First-principles data

With r²SCAN, we obtain for GaTi₂V₂S₈ (space group Imm2, No. 44) an elastic constant (C44) of 45.7 GPa, an elastic constant (C55) of 45.4 GPa and an elastic constant (C66) of 33.2 GPa.
With r2SCAN+rVV10, we obtain for an Ag₂BaGeS₄(001) [I4̄2m]/SiO₂(001) [I4̄2d] junction a shortest distance across of 2.16 Å and an interface dipole of -2.42 eV.
Calculations on ScNbSi (space group P4/nmm) with r²SCAN yield a log moment slope with log volume of 0.96 and a hydrostatic bulk modulus of 122 GPa.
With HSE06, we obtain for MgAl2Ge2 (space group P-3m1) a theoretical band gap of 0.00 eV.
With r2SCAN+D4, we obtain for W2Si3As3SeS3 (space group P-6) a net moment of 0.00 μB per atom.
Calculations on LaPrO₂Br₂ (space group P4mm, No. 99) with r2SCAN+rVV10 shifted to the HSE06 gap yield a refractive index at long wavelengths of 2.06, an electronic permittivity of 4.23, a refractive index at 589 nm of 2.10, a birefringence at long wavelengths of 0.042, a birefringence at 589 nm of 0.043 and a Abbe number of 36.
Calculations on Bi₃S₄ (space group R3̄m, No. 166) ((0001) plane strained biaxially by -1.6%) with HSE06+D3(BJ) yield a density of states within about 0.2 eV of the Fermi level of 0.299 states/eV per atom and a mean in-plane stress, positive in tension of -1.646 GPa.
With r2SCAN+rVV10 with HSE06 band edges, we obtain for monolayer SnO on Pt(110) (remark: the sheet didn't stay whole; this method failed a lab check: a barrier's change between two contacts, against spectra) an electron barrier of 2.57 eV and a hole barrier of 1.42 eV.
Calculations on PNCl2 (space group Cmc21) with HSE06+D3 yield a theoretical band gap of 6.06 eV.
With r2SCAN+rVV10, we obtain for Te2SO7 (space group Pmn21) a mean on site force constant (Te) of 361 N/m, a mean on site force constant (S) of 1162 N/m and a mean on site force constant (O) of 288 N/m.
Calculations on Ni5Al (space group Cmmm) with HSE06 (remark: doubtful) yield a lowest optical phonon at the zone centre (negative if imaginary) of -308.2 cm⁻¹.
Calculations on Ag₃PO₄ (space group R3c, No. 161) with PBEsol yield a lowest optical phonon at the zone centre (negative if imaginary) of 30.01 cm⁻¹.